Simulation summary

- monoclinic SmGaSe2 (Pm, No. 6): MACE-MPA-0 (machine-learned potential) shear modulus (Hill average) 32.33 GPa, Young's modulus (Hill average) 82.55 GPa, Poisson's ratio (Hill average) 0.277, longitudinal speed of sound in a polycrystal 3.984 km/s, transverse speed of sound in a polycrystal 2.213 km/s, elastic Debye temperature 255.2 K
- rhombohedral Ba4YRe2O12 (R-3m, No. 166): HSE calculated band gap 0.22 eV
- hexagonal TaRhGa (P63/mmc, No. 194): r²SCAN bulk modulus 212 GPa
- monoclinic Rb2AcUTe4 (P2/m, No. 10): r²SCAN+rVV10 shifted to the HSE06 gap calculated onset above band gap 0.06 eV, onset of direct absorption at 10 per μm 3.55 eV, direct absorption at 589 nm 4.5 per μm, efficiency of an ideal solar cell 0.5 μm thick by direct absorption 29.8 %
- L10 NiPt: r²SCAN calculated band gap 0.00 eV [experiment: Pt0.5Ni0.5 (alloy, disordered fcc, Fm-3m): band gap 0 eV (a metal, no gap)]
- cubic AgSn2 (Fm-3m, No. 225), +1.6% equibiaxial strain in (111): HSE calculated band gap 0.00 eV
- cubic Ra2MgNpO6 (Fm-3m, No. 225): HSE calculated least direct gap 4.01 eV
- triclinic K2Zn(H2P2O7)2·2H2O (P-1, No. 2), V(K), at the defect's most favorable μ limit: r²SCAN with HSE06 band edges (remark: further charges may be stable) formation energy with Fermi level at valence band top (charge 0) 1.60 eV, formation energy with Fermi level at valence band top (charge -1) 3.67 eV
- tetragonal Rh4Zn3Sn (P4/mmm, No. 123): r²SCAN bulk modulus 195 GPa
- LaYCN2O2 (P3m1): LDA formation energy -2.43 eV per atom
- Y3Mn4Ge4 (Immm): r²SCAN electrons per atom (filled shells, Y 4d) 2.2, band centre from the Fermi level (filled shells, Y 4d) -2.55 eV, electrons per atom (filled shells, Mn 3d) 5.6, band centre from the Fermi level (filled shells, Mn 3d) -3.08 eV, electrons per atom (filled shells, Ge 4s) 1.4, band centre from the Fermi level (filled shells, Ge 4s) -9.10 eV
- trigonal MoTa3Nb2C3 (P3m1, No. 156): PET-OMat-S (machine-learned potential) bulk modulus 232 GPa
- monoclinic MgZn2(AsO4)2 (P21/c, No. 14), Si(As): HSE transition level above valence band (0/-1) 1.39 eV, transition level below conduction band (0/-1) 3.50 eV
- HfSnS3 (P21/m): r²SCAN+rVV10 field gradient Vzz (Hf) 8.17 ×10²¹ V/m², field gradient's asymmetry (Hf) 0.07, quadrupole coupling size (Hf) 666 MHz, highest NQR line (Hf) 143 MHz, field gradient Vzz (Sn) 13.4 ×10²¹ V/m², field gradient's asymmetry (Sn) 0.82
- ScGaO3 (Pcca): HSEsol+SOC calculated band gap 5.38 eV
- orthorhombic In2Al2NP3 (Pmm2, No. 25), C(P) (site 1 of 2), 1-in-12 replacement: r²SCAN+D3(BJ) (remark: doubtful: the moment doesn't fit the electron count, so bands are partly filled on this k-mesh) net spin moment of the cell 0.757 μB, largest spin moment on one atom 0.101 μB
- monoclinic La5YS6 (C2/m, No. 12): r²SCAN field gradient Vzz (Y) 0.53 ×10²¹ V/m², field gradient's asymmetry (Y) 0.02
- monoclinic Sr2GeS4 (P21/m, No. 11), mobile electrons: r²SCAN + spin-orbit coupling Seebeck coefficient at 300 K (doping 1e+18 per cm³) -534 μV/K, Seebeck coefficient at 300 K (doping 1e+19 per cm³) -340 μV/K, Seebeck coefficient at 300 K (doping 1e+20 per cm³) -168 μV/K, Seebeck coefficient at 300 K (doping 1e+21 per cm³) -46 μV/K
- tetragonal Nb6Al2C (I4/mmm, No. 139): GGA-PBEsol density 7.139 g/cm³, mean distance to the nearest neighbour 2.300 Å, lattice constant a 6.252 Å, lattice constant c 7.418 Å, mean distance from the Nb site to its first shell of neighbours 2.141 Å
- LaNi5In (P63/mmc): r²SCAN magnetisation 0.16 T, spin polarisation at Fermi level -38 %
- cubic Rb2MnH6 (Fm-3m, No. 225): r²SCAN largest spin moment within a sphere 2.39 μB
- monoclinic CsNp2Se6 (C2/m, No. 12): r²SCAN+rVV10 nearest neighbours (Se–Se) 2.39 Å, nearest neighbours (Np–Se) 2.90 Å, nearest neighbours (Cs–Se) 3.59 Å
- tetragonal cuprous tetrachloroaluminate (P-42c, No. 112), mobile electrons: r²SCAN + spin-orbit coupling Seebeck coefficient at 300 K (doping 1e+18 per cm³) -381 μV/K, Seebeck coefficient at 300 K (doping 1e+19 per cm³) -193 μV/K, Seebeck coefficient at 300 K (doping 1e+20 per cm³) -58 μV/K
- triclinic PbBi22TcAs8Se24 (P1, No. 1): r²SCAN+rVV10 largest atomic moment 1.96 μB, magnetisation 0.00 T, lead of parallel spins over the best other order -2.3 meV per magnetic atom